Computed values

When wurtzite LiCl (gap: G0W0) is calculated with the Bethe-Salpeter equation (on r2SCAN's bands), the E_b^BSE (lowest singlet exciton) is 1.242 eV, the first bright exciton energy above S_1 is 0.000 meV, the total oscillator strength of the first bright excitonic transition is 6.40 per nm³ and the ΔE_ST is 173.2 meV.
We ran the Bethe-Salpeter equation (on r2SCAN's bands) on AgOCN (space group No. 11) and found that its E_b^BSE (lowest singlet exciton) is 0.791 eV, its first bright exciton energy above S_1 is 370 meV, its energy difference ΔE between the first non-dark singlet state and the lowest singlet state is 370 meV, its total oscillator strength of the first bright excitonic transition is 0.38 per nm³, its oscillator strength of the first bright exciton along its strongest polarization direction is 1.1 per nm³ and its ΔE_ST is 383.7 meV.
When V2CeCaO8 (space group No. 119) is calculated with the Bethe-Salpeter equation (on r2SCAN's bands), the E_b^BSE (lowest singlet exciton) is 0.904 eV, the first bright exciton energy above S_1 is 0.000 meV, the total oscillator strength of the first bright excitonic transition is 0.37 per nm³, the oscillator strength of the first bright exciton along its strongest polarization direction is 1.1 per nm³ and the ΔE_ST is 5.2 meV.
When MoCuLiO4 (space group No. 82) is calculated with the Bethe-Salpeter equation (on r2SCAN's bands), the E_b^BSE (lowest singlet exciton) is 0.680 eV, the first bright exciton energy above S_1 is 0.000 meV, the total oscillator strength of the first bright excitonic transition is 1.18 per nm³ and the ΔE_ST is 111.7 meV.
We ran the Bethe-Salpeter equation (on r2SCAN's bands) on GaRbSe2 (space group No. 15) and found that its E_b^BSE (lowest singlet exciton) is 0.820 eV, its first bright exciton energy above S_1 is 589 meV, its energy difference ΔE between the first non-dark singlet state and the lowest singlet state is 0.000 meV, its total oscillator strength of the first bright excitonic transition is 0.61 per nm³, its oscillator strength of the first bright exciton along its strongest polarization direction is 1.8 per nm³ and its ΔE_ST is 188.0 meV.
We ran the Bethe-Salpeter equation (on r2SCAN's bands) on β-B2O3 (space group No. 36) (gap: G0W0) and found that its E_b^BSE (lowest singlet exciton) is 1.327 eV, its energy difference ΔE between the first non-dark singlet state and the lowest singlet state is 20 meV and its ΔE_ST is 316.8 meV.
When KMgBe3F9 (space group P-6c2) is calculated with the Bethe-Salpeter equation (on r2SCAN's bands), the E_b^BSE (lowest singlet exciton) is 1.966 eV, the first bright exciton energy above S_1 is 20 meV, the energy difference ΔE between the first non-dark singlet state and the lowest singlet state is 20 meV, the total oscillator strength of the first bright excitonic transition is 0.31 per nm³, the oscillator strength of the first bright exciton along its strongest polarization direction is 0.9 per nm³ and the ΔE_ST is 144.5 meV.
When BeAgF3 (space group No. 36) is calculated with the Bethe-Salpeter equation (on r2SCAN's bands), the E_b^BSE (lowest singlet exciton) is 1.656 eV, the first bright exciton energy above S_1 is 535 meV, the total oscillator strength of the first bright excitonic transition is 0.12 per nm³, the oscillator strength of the first bright exciton along its strongest polarization direction is 0.4 per nm³ and the ΔE_ST is 384.9 meV.
When xenotime-type ScAsO4 (gap: G0W0) is calculated with the Bethe-Salpeter equation (on r2SCAN's bands), the E_b^BSE (lowest singlet exciton) is 0.646 eV, the first bright exciton energy above S_1 is 459 meV and the energy difference ΔE between the first non-dark singlet state and the lowest singlet state is 336 meV.
We ran the Bethe-Salpeter equation (on r2SCAN's bands) on WNa2O4 (space group No. 15) (gap: G0W0) and found that its E_b^BSE (lowest singlet exciton) is 1.998 eV, its first bright exciton energy above S_1 is 371 meV, its energy difference ΔE between the first non-dark singlet state and the lowest singlet state is 46 meV, its total oscillator strength of the first bright excitonic transition is 0.29 per nm³, its oscillator strength of the first bright exciton along its strongest polarization direction is 0.9 per nm³ and its ΔE_ST is 571.5 meV.
When YSCl (space group No. 59) is calculated with the Bethe-Salpeter equation (on r2SCAN's bands), the E_b^BSE (lowest singlet exciton) is 0.359 eV and the ΔE_ST is 114.5 meV.
When VLi3O4 (space group No. 186) is calculated with the Bethe-Salpeter equation (on r2SCAN's bands), the E_b^BSE (lowest singlet exciton) is 2.865 eV, the first bright exciton energy above S_1 is 308 meV, the total oscillator strength of the first bright excitonic transition is 0.58 per nm³, the oscillator strength of the first bright exciton along its strongest polarization direction is 0.9 per nm³ and the ΔE_ST is 381.8 meV.
When LaCsO2 (space group No. 194) is calculated with the Bethe-Salpeter equation (on r2SCAN's bands), the E_b^BSE (lowest singlet exciton) is 0.427 eV, the first bright exciton energy above S_1 is 7 meV and the ΔE_ST is 35.3 meV.
When NbCuCl6 (space group No. 146) is calculated with the Bethe-Salpeter equation (on r2SCAN's bands), the E_b^BSE (lowest singlet exciton) is 0.626 eV, the first bright exciton energy above S_1 is 0.000 meV, the total oscillator strength of the first bright excitonic transition is 1.08 per nm³ and the ΔE_ST is 42.9 meV.
We ran the Bethe-Salpeter equation (on r2SCAN's bands) on Hf2TiGeO8 (space group I-4) (gap: G0W0) and found that its E_b^BSE (lowest singlet exciton) is 1.043 eV, its first bright exciton energy above S_1 is 0.000 meV, its energy difference ΔE between the first non-dark singlet state and the lowest singlet state is 0.000 meV, its total oscillator strength of the first bright excitonic transition is 0.18 per nm³, its oscillator strength of the first bright exciton along its strongest polarization direction is 0.3 per nm³ and its ΔE_ST is 144.1 meV.
We ran the Bethe-Salpeter equation (on r2SCAN's bands) on CuCsC2 (space group No. 131) and found that its E_b^BSE (lowest singlet exciton) is 0.568 eV and its energy difference ΔE between the first non-dark singlet state and the lowest singlet state is 60 meV.